Computed values

SiF4 (silicon(IV) fluoride) (space group C2/c, #15)
functional: rVV10
volume of the conventional unit cell (Z = 4): 278.1 Å³
volume per atom: 13.90 Å³

Ta3NbVN5 (space group P3m1, #156)
functional: MACE-MPA-0 (machine-learned potential)
volume of the conventional unit cell (Z = 1): 105.4 Å³

Zr2NiP (space group P21/m, #11)
functional: r2SCAN meta-GGA
volume of the conventional unit cell (8 atoms): 133.6 Å³
volume per atom: 16.70 Å³

CuIn4AuSn4 (space group C2, #5)
functional: PET-OMat-S (machine-learned potential)
volume of the conventional unit cell (20 atoms): 501.5 Å³
volume per atom: 25.08 Å³